Simulation summary

r2SCAN+rVV10 gives Pd$_{2}$B (space group I4/mcm) a cell volume (Z = 4) of 139.4 Å³ and a volume per atom of 11.62 Å³.

PET-OMat-S (machine-learned potential) predicts that Al$_{2}$GaNi$_{2}$ (space group P3m1) has a unit-cell volume (Z = 1) of 69.20 Å³.

SevenNet-0 (machine-learned potential) gives MgBiO3 (space group R-3) a conventional cell volume (hexagonal axes, Z = 6) of 419.5 Å³.

r2SCAN0 gives Sr8Zr7MoO24 (space group P-1) a unit cell volume of 542.0 Å³, a number of formula units Z of 1 and a volume per atom of 13.55 Å³.

DFT-PBE gives fcc Ti a volume of the unit cell of 69.11 Å³, a number of atoms in the cell of 4 and a volume per atom of 17.28 Å³.

DFT-PBEsol gives Mg$_{4}$SeTe$_{3}$ (space group Pm) a unit cell volume of 251.4 Å³ and a number of formula units Z of 1.

DFT-PBE predicts that ZrSiC2 (space group P63mc) has a volume of the conventional unit cell (Z = 2) of 107.5 Å³ and a volume per atom of 13.44 Å³.

r2SCAN+rVV10 predicts that C$_{12}$H$_{16}$Cl$_{4}$CuN$_{2}$ (space group C2/c) has a conventional cell volume of 1544 Å³ and a number of formula units Z of 4.

DFT (r2SCAN) predicts that GaCu$_{5}$Ni$_{6}$ (space group Immm) has a unit cell volume of 264.7 Å³ and a number of formula units Z of 2.

DFT (r2SCAN) predicts that LiY (space group Cmcm) has a unit-cell volume of 1966 Å³ and a number of atoms in the cell of 72.

optB88-vdW gives CdPTe$_{3}$ (space group C2/m) a unit cell volume (Z = 4) of 653.1 Å³.

DFT (r2SCAN) predicts that AuPd$_{6}$Mg (space group P4/mmm) has a volume of the conventional unit cell of 122.8 Å³ and a number of formula units Z of 1.

SG4 gives Ti3CuZn2CdSi2 (space group Amm2) a volume of the conventional unit cell (18 atoms) of 267.4 Å³.

DFT (r2SCAN) predicts that InLi$_{5}$Cl$_{8}$ (space group F$\bar{4}$3m) has a volume of the unit cell of 1173 Å³ and a number of formula units Z of 4.

hybrid DFT (HSE06) gives Pb$_{2}$Mg$_{2}$SeTe$_{3}$ (space group P$\bar{4}$m2) a unit cell volume of 308.8 Å³ and a number of formula units Z of 1.

DFT (r2SCAN) predicts that AuCaN (space group P4$_{2}$/mmc) has a unit cell volume (Z = 2) of 105.1 Å³ and a volume per atom of 17.52 Å³.

EAM (force field) predicts that Co$_{9}$WTa$_{2}$ (space group R$\bar{3}$m) has a unit cell volume (hexagonal axes) of 440.5 Å³ and a number of atoms in the cell of 36.

PBE+U predicts that NiFe$_{2}$F$_{6}$ (space group P4$_{2}$/mnm) has a conventional cell volume (18 atoms) of 221.8 Å³.

DFT (r2SCAN) gives Ga$_{3}$CuLi$_{2}$ (space group P3m1) a volume of the conventional unit cell of 169.9 Å³ and a number of formula units Z of 2.

r2SCAN+rVV10 predicts that Na3Ca3AlSb4 (space group P63mc) has a unit cell volume of 652.7 Å³ and a number of atoms in the cell of 22.

PET-OMat-S (machine-learned potential) gives GeSiO$_{4}$ (space group I4$_{1}$md) a volume of the unit cell of 213.3 Å³ and a number of formula units Z of 4.

DFT (r2SCAN) predicts that VTaYLuO$_{8}$ (space group I$\bar{4}$) has a cell volume V of 285.4 Å³ and a number of atoms in the cell of 24.

DFT-PBEsol predicts that Zn$_{4}$HgCdSe$_{2}$Te$_{4}$ (space group C2) has a cell volume V of 671.8 Å³ and a number of formula units Z of 2.

DFT-PBE gives Mo$_{6}$BaSe$_{6}$S$_{2}$ (space group R$\bar{3}$) a cell volume (hexagonal axes, Z = 3) of 994.9 Å³.